compound & space group & functional & Sommerfeld coefficient γ [mJ/(mol K²)] \\
\hline
rutile VO2 & P42/mnm & PBEsol+DMFT & 21.165 \\